Computed values

Crystal; Symmetry; Method; Result
tetragonal NiCoFe₂; P4mm, no. 99; MACE-MPA-0 (machine-learned potential); "volume of the conventional unit cell 138.2 Å³; number of formula units Z 3"
Ba5Bi3; P63/mcm; r²SCAN+rVV10; volume of the conventional unit cell (16 atoms) 707.4 Å³
rhombohedral TlRbI₂; R3m, no. 160; MACE-MPA-0 (machine-learned potential); volume of the conventional unit cell (hexagonal axes, Z = 3) 585.5 Å³
Ag2Au2SnPbO4; C2; r²SCAN; "volume of the conventional unit cell 347.3 Å³; number of formula units Z 2; volume per atom 17.36 Å³"
K2PbSb2; Ibam; PBEsol; "volume of the conventional unit cell 813.3 Å³; number of formula units Z 4"
orthorhombic HfSe₂; Pbca, no. 61; r²SCAN; volume of the conventional unit cell (24 atoms) 545.3 Å³
tetragonal RhVNb₂; P4/mmm, no. 123; WC; volume of the conventional unit cell (Z = 1) 61.95 Å³
tetragonal V₂O₅; P4/n, no. 85; r²SCAN+rVV10; volume of the conventional unit cell (Z = 2) 168.3 Å³
LiRbNa2S2; P4mm; r²SCAN; volume of the conventional unit cell (6 atoms) 150.3 Å³
zinc-blende BP; -; GFN1-xTB (tight binding); "volume of the conventional unit cell 95.74 Å³; number of formula units Z 4"
orthorhombic GaTa₃N; Cmcm, no. 63; PET-OMat-S (machine-learned potential); "volume of the conventional unit cell 291.1 Å³; number of formula units Z 4"
Ir2ZnAl; P4/mmm; rev-vdW-DF2; volume of the conventional unit cell (4 atoms) 54.58 Å³
monoclinic ZrBaCl₆; C2/c, no. 15; r²SCAN+rVV10; volume of the conventional unit cell (Z = 4) 911.4 Å³
α-BBO (BaB₂O₄); -; r²SCAN; "volume of the conventional unit cell (hexagonal axes) 1793 Å³; number of formula units Z 18"
RbKCl2F2; I4mm; r²SCAN+rVV10; "volume of the conventional unit cell 271.7 Å³; number of formula units Z 2"
monoclinic LiSeAsTe; Cm, no. 8; PET-OMat-S (machine-learned potential); "volume of the conventional unit cell 198.4 Å³; number of atoms in the cell 8"